compound; space group; theory; remark; result
amorphous As36Sb33Te31; -; r²SCAN+rVV10; a learned potential made the glass; "mass density ρm 5.703 g/cm^3; Young's modulus E 27.5 GPa; mean coordination 2.82; bond length averaged over all bonds 2.737 Å; energy of formation from the elements 0.0738 eV/atom"
In8N2AsP3Sb2; C2, #5; r2SCAN; -; "mass per unit volume 5.656 g/cm^3; average nearest-neighbour interatomic distance 2.374 Å; lattice constant a 8.344 Å; unit cell dimension b 11.45 Å; cell length c 8.347 Å; lattice angle β of the conventional cell 90.00 deg"